At the vdW-DF2 level, ZnO [I4/m, No. 87] shows a conventional cell volume (Z = 8) of 240.6 Å³.
At the DFT (r2SCAN) level, Cs2MgSnS4 [I-42m] shows a volume of the conventional unit cell (16 atoms) of 483.8 Å³.
At the DFT (r2SCAN) level, ZnInAl3 [Cm] shows a volume of the unit cell of 192.2 Å³ and a number of atoms in the cell of 10.
At the DFT (r2SCAN) level, SrPa(BO3)2 [R-3, No. 148] shows a volume of the conventional unit cell (hexagonal axes, Z = 3) of 407.4 Å³.
According to MACE-MPA-0 (machine-learned potential), Ba2OsInO6 [Fm-3m, No. 225] (remark: not the ground state) has a unit-cell volume of 582.0 Å³ and a number of formula units Z of 4.
According to DFT (r2SCAN), WRuP [Pnma, No. 62] has a volume of the conventional unit cell (12 atoms) of 161.2 Å³ and a volume per atom of 13.43 Å³.
At the BEEF-vdW level, BaAg2HfSe3S [P1, No. 1] shows a unit-cell volume of 232.1 Å³, a number of formula units Z of 1 and a volume per atom of 29.01 Å³.
According to DFT (r2SCAN), LiNpO3 [Cmcm, No. 63] has a unit cell volume of 235.4 Å³, a number of formula units Z of 4 and a volume per atom of 11.77 Å³.
According to PET-OMAD-S+D3(BJ) (machine-learned potential), Au2S [Pn-3m] has a conventional cell volume of 138.9 Å³ and a number of atoms in the cell of 6.
At the DFT (PBE) level, NaCaSb [Pnma, No. 62] shows a unit-cell volume of 353.9 Å³ and a number of atoms in the cell of 12.
At the DFT (r2SCAN) level, MgB2C2 [Cmce, No. 64] shows a volume of the unit cell (Z = 16) of 760.8 Å³.
According to EAM (force field), Ta2Co [I4/mcm, No. 140] has a unit cell volume of 188.8 Å³, a number of atoms in the cell of 12 and a volume per atom of 15.73 Å³.
At the PET-OMAD-S (machine-learned potential) level, Ba2CuInO3S [P4/nmm, No. 129] shows a unit cell volume (Z = 2) of 279.0 Å³ and a volume per atom of 17.44 Å³.
At the r²SCAN+rVV10 level, Ba2CaLaSb3 [P2_13, No. 198] shows a cell volume V of 1020 Å³ and a number of atoms in the cell of 28.
According to DFT (r2SCAN), Ba2LaAsO6 [Fm-3m, No. 225] has a unit cell volume (Z = 4) of 595.2 Å³ and a volume per atom of 14.88 Å³.
At the DFT (PBE) level, InAlN2 [P3m1] shows a unit cell volume of 52.97 Å³, a number of formula units Z of 1 and a volume per atom of 13.24 Å³.
According to DFT (r2SCAN), langbeinite-type K2Mg2Be3F12 has a unit-cell volume (Z = 4) of 956.8 Å³.
According to optB86b-vdW, CaPbBr4 [P2_12_12, No. 18] has a cell volume V (12 atoms) of 410.6 Å³.
At the hybrid DFT (HSE06) level, NbRuRhCu [Pmmm, No. 47] shows a conventional cell volume of 55.58 Å³, a number of atoms in the cell of 4 and a volume per atom of 13.89 Å³.
At the r²SCAN+rVV10 level, ReO3-type ScF3 shows a volume of the unit cell of 65.04 Å³, a number of atoms in the cell of 4 and a volume per atom of 16.26 Å³.
According to rigid-ion Morse (force field), Mg2ZnO3 [C2/m] has a cell volume (Z = 4) of 224.8 Å³.
According to PET-MAD-S 1.6 (machine-learned potential), KAgF2 [Pmma, No. 51] has a unit-cell volume (Z = 2) of 131.0 Å³.
At the DFT (PBEsol) level, In2PSb [C2/m, No. 12] shows a cell volume V of 190.4 Å³ and a number of atoms in the cell of 8.
According to r²SCAN+rVV10, GaGeSb [P-3m1] has a unit cell volume (6 atoms) of 159.8 Å³.
According to DFT (r2SCAN), Ga3BP3Bi [Amm2, No. 38] has a volume of the unit cell of 325.2 Å³, a number of formula units Z of 2 and a volume per atom of 20.32 Å³.
According to DFT (r2SCAN), B7N3P3As [Imm2, No. 44] has a unit cell volume of 260.5 Å³ and a number of atoms in the cell of 28.
According to r²SCAN+rVV10, Ca2NI [R-3m] has a volume of the conventional unit cell (hexagonal axes) of 269.2 Å³, a number of atoms in the cell of 12 and a volume per atom of 22.43 Å³.
According to MS2, anti-CdI2-type Ta2C has a unit cell volume of 40.91 Å³ and a number of formula units Z of 1.
According to r²SCAN+D4, CuBSSe [I2_12_12_1, No. 24] has a unit cell volume of 243.6 Å³ and a number of atoms in the cell of 16.
According to HSE12, Hf2TaW6 [C2/m, No. 12] has a unit-cell volume (18 atoms) of 306.5 Å³.
At the DFT (PBE) level, Pd7Ga3 [C2/m, No. 12] shows a unit cell volume of 301.8 Å³ and a number of formula units Z of 2.
At the BEEF-vdW level, Pt4CoCu5 [C2/m, No. 12] shows a unit-cell volume (20 atoms) of 275.8 Å³.